Computed values

r²SCAN gives cubic Ne63Tl (space group Fm-3m) a unit cell volume (256 atoms) of 5048 Å³.
r²SCAN+D3(BJ)-ATM predicts that tetragonal Sn2ZrTiP2 (space group P4mm) has a unit-cell volume of 118.2 Å³, a number of formula units Z of 1 and a volume per atom of 19.70 Å³.
r²SCAN+rVV10 predicts that hexagonal Fe4C2AsSe (space group P-6m2) has a unit cell volume (8 atoms) of 90.50 Å³.
r²SCAN+D3(BJ) predicts that ScAlSb2S6 (space group R3m) has a unit cell volume (hexagonal axes, 30 atoms) of 659.1 Å³.
PBEsol gives tetragonal InMg3N3 (space group P4/mmm) a cell volume V (7 atoms) of 87.17 Å³.
MACE-MPA-0 (machine-learned potential) gives hcp Zn (space group P63/mmc) a conventional cell volume (2 atoms) of 30.37 Å³ and a volume per atom of 15.18 Å³.
r²SCAN+U gives Mg2AlCr3O8 (space group R-3m) a conventional cell volume (hexagonal axes, Z = 3) of 426.3 Å³.
r²SCAN+U predicts that tetragonal NiBaO2 (space group P4/nmm) has a unit cell volume (8 atoms) of 118.8 Å³.
AM05 predicts that cubic PbZrO3 (space group Pm-3m) has a conventional cell volume (Z = 1) of 71.73 Å³ and a volume per atom of 14.35 Å³.
r²SCAN gives hexagonal Bi2NiMn6 (space group P-62m) (remark: not the ground state; doubtful: it relaxed to a cell whose proportions differ from the given one's by over 8%) a unit cell volume (9 atoms) of 172.2 Å³.
r²SCAN predicts that Ba4CoFeN4 (space group P21/m) has a unit cell volume of 1354 Å³, a number of atoms in the cell of 60 and a volume per atom of 22.57 Å³.
r²SCAN+rVV10 gives BaAg2SiTe2Se2 (space group C2) a cell volume V of 455.5 Å³ and a number of atoms in the cell of 16.
r²SCAN+rVV10 predicts that tetragonal Al5Lu2GdO12 (space group I41/acd) has a unit cell volume of 1702 Å³ and a number of formula units Z of 8.
PBE gives Ag2MnF6 (space group P-3m1) a unit cell volume of 120.0 Å³ and a number of atoms in the cell of 9.
r²SCAN predicts that trigonal GaInBP3 (space group P3m1) has a cell volume V of 114.3 Å³ and a number of formula units Z of 1.
vdW-DF3-opt2 predicts that orthorhombic antimony(III) fluoride (space group Ama2) has a unit cell volume (Z = 4) of 254.1 Å³.
r²SCAN+rVV10 gives monoclinic TcK2CsBr8 (space group P2/m) a cell volume of 381.4 Å³ and a number of formula units Z of 1.
SevenNet-l3i5 (machine-learned potential) gives rhombohedral ordered In0.4Ga0.6Sb (space group R3m) a volume of the conventional unit cell (hexagonal axes) of 979.9 Å³ and a number of atoms in the cell of 30.
PET-OMAD-S (machine-learned potential) predicts that tetragonal GaNb2 (space group I4/mmm) has a volume of the unit cell of 101.0 Å³ and a number of formula units Z of 2.
r²SCAN predicts that monoclinic Al2GaInP2SbAs (space group Cm) has a unit-cell volume of 388.9 Å³ and a number of formula units Z of 2.
r²SCAN predicts that monoclinic zirconium monogermanide (space group P21/m) has a unit-cell volume (4 atoms) of 75.06 Å³.
r²SCAN gives orthorhombic Co6TiSi5 (space group Cmmm) (remark: doubtful) a unit cell volume (24 atoms) of 261.8 Å³.
r²SCAN gives rhombohedral Al2YLaO6 (space group R32) a cell volume V (hexagonal axes, 30 atoms) of 316.5 Å³.
MS-B86bl gives monoclinic ordered Sr0.5Ca0.5SnTe0.5S1.5 (space group Pm) a volume of the unit cell (8 atoms) of 234.8 Å³.
GFN1-xTB (tight binding) predicts that hexagonal SnGe (space group P63mc) has a unit-cell volume of 113.2 Å³, a number of formula units Z of 2 and a volume per atom of 28.29 Å³.
TPSS gives hcp Fe (space group P63/mmc) (remark: doubtful) a volume of the conventional unit cell of 19.84 Å³, a number of atoms in the cell of 2 and a volume per atom of 9.922 Å³.
r²SCAN+rVV10 predicts that orthorhombic TaAg3Te2Se2 (space group Cmm2) has a unit-cell volume of 487.5 Å³ and a number of atoms in the cell of 16.
r²SCAN gives Mg3Sb2 (space group P-3m1) a unit cell volume (Z = 1) of 130.8 Å³ and a volume per atom of 26.17 Å³.
r²SCAN predicts that orthorhombic ZnEu2P2 (space group Cmc21) has a volume of the unit cell (20 atoms) of 469.4 Å³.
r²SCAN+U gives trigonal CoZn4O5 (space group P3m1) a unit-cell volume of 236.8 Å³ and a number of formula units Z of 2.
r²SCAN+rVV10 predicts that triclinic C10H17N3PbS2 (space group P-1) has a cell volume (66 atoms) of 639.5 Å³.
PBE gives TlMgLaMoO6 (space group F-43m) a volume of the conventional unit cell of 514.2 Å³ and a number of formula units Z of 4.